DFT results

According to DFT-LDA, Ag1 Li1 S1 (space group Pmn21) has a cell volume of 99.38 Å³ and a number of formula units Z of 2.
According to r2SCAN meta-GGA, In1 Ir1 La1 (space group P63/mmc) has a cell volume V (Z = 2) of 145.2 Å³.
According to r2SCAN meta-GGA, PrBO3 (space group Pnma) has a unit cell volume of 240.6 Å³ and a number of formula units Z of 4.
At the MACE-MPA-0 (machine-learned potential) level, Ga2 Pd3 Pt3 (space group Fmmm) shows a cell volume of 489.8 Å³ and a number of formula units Z of 4.
According to r2SCAN meta-GGA, BaPd2P2 (space group P4/mmm) has a unit cell volume of 104.8 Å³ and a number of formula units Z of 1.
At the rVV10 level, C1 S14 (space group R-3m) shows a unit-cell volume (hexagonal axes, 45 atoms) of 1136 Å³.
According to r2SCAN meta-GGA, Co1 Ga1 Mg1 O4 (space group Imma) has a volume of the unit cell of 277.2 Å³, a number of atoms in the cell of 28 and a volume per atom of 9.900 Å³.
At the DFT-LDA level, Cd2 O7 V2 (space group C2/m) shows a conventional cell volume of 299.4 Å³ and a number of formula units Z of 2.
According to DFT (PBEsol), Ag1 Al1 Cd2 Te4 (space group P1) has a unit cell volume (Z = 2) of 514.0 Å³ and a volume per atom of 32.12 Å³.
According to r2SCAN meta-GGA, Fe3 W4 (space group P6/mmm) has a unit-cell volume (Z = 1) of 96.67 Å³ and a volume per atom of 13.81 Å³.
At the revTPSS level, Ac2 Hf1 N2 O2 (space group I4/mmm) shows a cell volume of 230.2 Å³ and a number of atoms in the cell of 14.
At the OFR2 level, As1 Ca4 Cl1 S2 (space group I4/mmm) shows a unit cell volume (16 atoms) of 377.7 Å³.
At the r2SCAN meta-GGA level, Ge1 Ir3 Y2 (space group P63/mmc) shows a unit cell volume of 213.5 Å³ and a number of atoms in the cell of 12.
According to r2SCAN meta-GGA, Ge2 Te3 (space group P-31m) has a cell volume (Z = 2) of 308.2 Å³.
At the r2SCAN meta-GGA level, In7 P5 Sb2 (space group R3m) shows a unit cell volume (hexagonal axes, 42 atoms) of 1188 Å³.
According to DFT (PBEsol), Co1 La1 Si2 (space group Cmcm) has a volume of the conventional unit cell (16 atoms) of 278.4 Å³.
According to DFT (PBE), Hf1 O3 Sr1 (space group Pnma) has a unit cell volume (20 atoms) of 279.2 Å³.
At the PET-MAD-S 1.6 (machine-learned potential) level, Al2 Sc1 (space group P63/mmc) shows a unit cell volume of 214.1 Å³, a number of formula units Z of 4 and a volume per atom of 17.84 Å³.
According to DFT (PBEsol), Sr2Ag2Se3 (space group C2/m) has a cell volume of 693.4 Å³ and a number of formula units Z of 4.
At the r2SCAN+U+rVV10 level, F2 Mo1 O1 (space group Cmcm) shows a unit cell volume of 200.2 Å³, a number of atoms in the cell of 16 and a volume per atom of 12.51 Å³.
According to PET-OMAD-S (machine-learned potential), Hg3S2Te (space group Cc) has a unit cell volume of 674.7 Å³, a number of atoms in the cell of 24 and a volume per atom of 28.11 Å³.
According to DFT (PBEsol), Co3 Rh1 Ru3 (space group R3m) has a cell volume V (hexagonal axes, Z = 3) of 256.8 Å³ and a volume per atom of 12.23 Å³.
At the r2SCAN meta-GGA level, Cs1 Ni3 Se4 (space group P6/mmm) shows a cell volume V of 209.6 Å³ and a number of formula units Z of 1.
At the DFT (PBEsol) level, MgCd2SSe2 (space group Immm) shows a cell volume V of 250.6 Å³, a number of formula units Z of 2 and a volume per atom of 20.88 Å³.
According to r2SCAN+rVV10, Eu1 F6 Si1 (space group P42/mcm) has a volume of the conventional unit cell of 198.2 Å³ and a number of atoms in the cell of 16.
At the DFT (PBEsol) level, Al3 Pd1 Sr1 (space group I4mm) shows a volume of the unit cell of 205.0 Å³, a number of atoms in the cell of 10 and a volume per atom of 20.50 Å³.
At the r2SCAN meta-GGA level, Ba6Sb3O2 (space group C2/m) shows a volume of the conventional unit cell of 1639 Å³, a number of atoms in the cell of 44 and a volume per atom of 37.26 Å³.
At the PET-MAD-S 1.6 (machine-learned potential) level, marcasite-type RuP2 shows a volume of the conventional unit cell of 87.84 Å³ and a number of formula units Z of 2.
At the r2SCAN meta-GGA level, K4 P2 Zn1 (space group R-3m) shows a volume of the conventional unit cell (hexagonal axes) of 716.8 Å³ and a number of formula units Z of 3.
At the r2SCAN meta-GGA level, Pt4B (space group R-3m) shows a unit-cell volume (hexagonal axes) of 423.9 Å³ and a number of formula units Z of 6.
According to r2SCAN+D3(BJ)+SOC, N2 Se1 Zr2 (space group C2/m) has a unit cell volume (10 atoms) of 151.7 Å³.
At the r2SCAN meta-GGA level, Pt6ZnIn (space group P4/mmm) shows a unit cell volume (8 atoms) of 123.8 Å³.